Calculated properties

crystal & symmetry & functional & result \\
\hline
TiAl2 & P6/mmm & DFT-PBEsol & volume of the conventional unit cell (3 atoms) 47.31 Å³ \\
cubic PtZnTiMg & F-43m & DFT-PBEsol & volume of the conventional unit cell (16 atoms) 244.6 Å³ \\
Ba3Ca2Ge2N6 & C2/m & DFT (r2SCAN) & volume of the conventional unit cell 936.0 Å³; number of formula units Z 4 \\
trigonal VIn$_2$Te$_4$ & P-3m1 & r²SCAN+rVV10 & volume of the conventional unit cell (Z = 1) 230.7 Å³ \\
tetragonal Zn$_3$Hg$_2$Ti$_4$ & I4/mmm & DFT (r2SCAN) & volume of the conventional unit cell 302.8 Å³; number of formula units Z 2 \\
trigonal Zn$_2$KF$_6$ & P-31m & DFT (r2SCAN) & volume of the conventional unit cell 136.7 Å³; number of atoms in the cell 9 \\
GeCl4 & I-42m & HSE06+D3 & volume of the conventional unit cell (10 atoms) 326.6 Å³; volume per atom 32.66 Å³ \\
CaSiAs2 & I-42d & hybrid DFT (HSE06) & volume of the conventional unit cell (Z = 4) 387.3 Å³ \\
orthorhombic NiSc$_2$Mg$_2$ & Fmmm & SOGGA11 & volume of the conventional unit cell 436.6 Å³; number of atoms in the cell 20; volume per atom 21.83 Å³ \\
Cd4S3Te & Pmm2 & DFT (LDA) & volume of the conventional unit cell 205.8 Å³; number of atoms in the cell 8 \\
tetragonal ScAgSiSe$_4$ & I-4 & PET-MAD-S 1.6 (machine-learned potential) & volume of the conventional unit cell 365.4 Å³; number of formula units Z 2 \\
ordered ReO3-type ZrFeF$_6$ & - & PET-OMat-S (machine-learned potential) & volume of the conventional unit cell (32 atoms) 556.1 Å³ \\